crystal; space group; method; result
GeSi5; No. 119; PBEsol; conventional cell volume (Z = 2) 245.4 Å³
GaCu; P3m1; PBE; unit cell volume (6 atoms) 87.89 Å³
La2NbVO8; No. 82; SevenNet-0 (machine-learned potential); unit-cell volume (Z = 2) 340.6 Å³
Ga2B4O9; C2/m; r2SCAN; unit cell volume (Z = 2) 328.8 Å³
Zr3Cu2; No. 139; PBEsol; "conventional cell volume 178.5 Å³; number of atoms in the cell 10"
Ag6AsPO8; No. 195; SevenNet-l3i5 (machine-learned potential); "cell volume 236.1 Å³; number of atoms in the cell 16"
HfWO5; Pm; PET-MAD-S 1.6 (machine-learned potential); "unit cell volume (Z = 1) 94.39 Å³; volume per atom 13.48 Å³"
Cr3Fe3GeAs2; P-62m; PET-OMat-S (machine-learned potential); cell volume (Z = 1) 117.8 Å³
RhGa3; No. 136; r2SCAN; volume of the unit cell (16 atoms) 276.5 Å³
Ag4Ga4Se3S5; No. 1; PBEsol; "volume of the conventional unit cell 354.5 Å³; number of formula units Z 1"
LiAg2Ge; No. 225; r2SCAN+rVV10; unit cell volume (16 atoms) 253.4 Å³
Ta3CP2; No. 155; PBE; "cell volume V (hexagonal axes) 262.7 Å³; number of atoms in the cell 18"
Li2SrP4O12; C2; HSE06; cell volume V (38 atoms) 543.8 Å³
HfRhPtZn; No. 119; HISS+SOC; "volume of the unit cell (Z = 2) 123.4 Å³; volume per atom 15.42 Å³"
gold(I) bromide; No. 225; PET-MAD-S 1.6 (machine-learned potential); "unit cell volume 191.7 Å³; number of atoms in the cell 8"
Pr5As2O10Cl; No. 12; r2SCAN+rVV10; "volume of the unit cell 582.8 Å³; number of formula units Z 2"
Ni4MnCu3; Fmm2; PBEsol; cell volume (Z = 4) 350.7 Å³
La7YAl8O24; No. 221; HSE06; unit cell volume (Z = 1) 426.8 Å³
Re5In; No. 65; optB88-vdW; unit-cell volume (12 atoms) 190.0 Å³
InSbTe3; No. 11; r2SCAN+rVV10; unit cell volume (Z = 2) 323.3 Å³
Ag2ZnRuO4; No. 12; r2SCAN; "unit cell volume 376.3 Å³; number of atoms in the cell 32"
NiCuSn2; P-3m1; SevenNet-0 (machine-learned potential); cell volume V (4 atoms) 73.16 Å³
BaGeF6; R-3m; r2SCAN+rVV10; unit cell volume (hexagonal axes, 24 atoms) 325.0 Å³
SrIr2P2; No. 154; r2SCAN; "unit-cell volume 278.9 Å³; number of formula units Z 3"
Mg4SSeTe2; No. 156; PBEsol; "unit cell volume 228.5 Å³; number of atoms in the cell 8"
CaCdIn10; No. 191; PET-OMAD-S (machine-learned potential); cell volume V (12 atoms) 334.6 Å³
Ti2Pt3AuAl14; No. 139; r2SCAN; "unit cell volume (80 atoms) 1333 Å³; volume per atom 16.66 Å³"
Fe3CoNi8; No. 47; EAM (force field); unit-cell volume (12 atoms) 133.4 Å³
ZnIn3AsTe4; No. 1; PBEsol; "unit cell volume 572.0 Å³; number of atoms in the cell 18"
Hg2SiS4; I-42m; HSE06+D3; "volume of the conventional unit cell 325.8 Å³; number of atoms in the cell 14; volume per atom 23.27 Å³"
LaMnSn2; No. 129; r2SCAN; volume of the unit cell (8 atoms) 213.8 Å³
Zr5Te4; No. 87; PBEsol; "unit-cell volume 438.1 Å³; number of formula units Z 2"